Calculated properties

According to r2SCAN, Zr4InC2As (P-6m2) has a colour parameter L* of 73, a CIE 1976 a* coordinate of 2, a b* coordinate in CIELAB colour space of 5 and a C*ab of 5.
At the r2SCAN level, TbNiC2 (Amm2) shows a colour parameter L* of 69, a CIE 1976 a* coordinate of 4, a b* coordinate in CIELAB colour space of 7 and a C*ab of 8.
At the r2SCAN level, Y3Au2Ga4 (C2/m) shows a colour parameter L* of 78, a CIE 1976 a* coordinate of 1, a b* coordinate in CIELAB colour space of 5 and a C*ab of 5.
According to r2SCAN, Mo2Pd3Pt4 (C2/m) has a colour parameter L* of 86, a CIE 1976 a* coordinate of -3, a b* coordinate in CIELAB colour space of -2 and a C*ab of 3.